[r2SCAN meta-GGA] tetragonal Li2SnF6 in P42/mnm: magnetic moment = 0.00 μB per formula unit
[r2SCAN meta-GGA] tetragonal UCu2Sn2 in P4/nmm (remark: other calculations of this phase find no net moment): magnetic moment = 2.66 μB/formula unit
[r2SCAN meta-GGA] monoclinic TiSi17N24 in Pm: total spin moment = 0.00 μB per formula unit
[r2SCAN+rVV10] orthorhombic Y2Ti3O9 in Pna21: net moment = 0.00 μB/formula unit
[r2SCAN meta-GGA] tetragonal MgRu2Ir3 in P4mm: total magnetic moment per formula unit = 0.00 μB
[AM05] monoclinic Zr4HfCrN6 in C2/m (remark: another spin order may be lower): total magnetic moment per formula unit = 1.44 μB
[r2SCAN meta-GGA] tetragonal RbBaHgSb in P4/nmm: net moment = 0.00 μB/formula unit
[r2SCAN meta-GGA] Li3V3NiO8 in C2 (remark: another spin order may be lower): net magnetic moment = 6.0 μB/formula unit